Computed values

r2SCAN+rVV10 predicts that NaMn2AsTe in I4mm has a total magnetic moment of 0.00 μB per formula unit. DFT (r2SCAN) predicts that Ag3PSe4 in Pmn21 has a total magnetic moment per formula unit of 0.00 μB. DFT-PBE predicts that cubic MnZrF6 in Fm-3m (remark: other calculations of this phase find no net moment) has a magnetic moment per formula unit of 5.00 μB. r2SCANh gives LaAgO2 in P63/mmc a magnetic moment per formula unit of 0.00 μB. DFT (r2SCAN) gives CsPt in P63/mmc a magnetic moment of 0.17 μB/formula unit. LAK predicts that orthorhombic perovskite lanthanum manganite has a net magnetic moment of 4.0 μB/formula unit. r2SCAN+rVV10 predicts that Rb2NaPuBr6 in P21/c has a total spin moment of 5.0 μB/formula unit. vdW-DF-C09 predicts that TaCo in P-6m2 (remark: doubtful; another spin order may be lower) has a total spin moment per formula unit of 0.75 μB. TM gives MnFeS2 in P-4m2 (remark: doubtful) a total magnetic moment per formula unit of 0.99 μ_B. r2SCAN+U gives Fe2ThO4 in I41/amd a total magnetization of 0.00 μB per formula unit. DFT-PBEsol gives NaLiCuF6 in P312 (remark: another spin order may be lower) a total magnetic moment of 1.00 μB/formula unit. DFT-PBE predicts that LiZr5Sb3 in P63/mcm has a magnetic moment of 0.00 μB per formula unit. r2SCAN+rVV10 gives La5Sb4P in C2/m a magnetic moment of 0.00 μB/formula unit. rMS-RPBEl predicts that GdScSn in I4/mmm (remark: another spin order may be lower) has a total spin moment of 7.94 μB per formula unit. DFT-PBEsol gives NbZnAlGe in I-4m2 a total magnetic moment per formula unit of 0.00 μ_B. DFT (r2SCAN) gives α-CdSO4 in Pmn21 a total spin moment of 0.00 μB/formula unit.